Within r²SCAN+rVV10, Pu2CrK3Se6 in C2/m is found to have a conduction-band effective mass of 2.70 m₀.

InGeTaO6 in P-31c was studied in r²SCAN, where its conduction-band effective mass equals 0.42 m₀.

Within HSE, NaBiTi2O6 in C2/m (remark: doubtful) is found to have a conduction-band effective mass of 1.36 m₀.

BiYC3N6 in Cm was studied in TASK (remark: doubtful), where its conduction-band effective mass equals 0.69 m₀.

CoSrNaH6 in F-43m was studied in TASK, where its conduction-band effective mass equals 0.75 m₀.

AgMnF6 in I4/mmm was studied in r²SCAN+U, where its conduction-band effective mass equals 0.75 m₀.

SnZnAsP in I212121 was studied in r²SCAN, where its conduction-band effective mass equals 0.07 m₀.

Within r²SCAN+rVV10, CdI2-type MgI2 is found to have a conduction-band effective mass of 0.52 m₀.

C2H6Se6 in P21/c (-1% uniaxial strain parallel to [010]) was studied in rVV10, where its conduction-band effective mass equals 1.26 m₀.

Sr(OH)Br·4H2O in P-1 was studied in r²SCAN+rVV10, where its conduction-band effective mass equals 0.47 m₀.

Within r²SCAN, GaCr3S5 in P1 is found to have a conduction-band effective mass of 4.60 m₀.

Within r²SCAN, Cr5AlSe8 in F-43m is found to have a conduction-band effective mass of 1.20 m₀.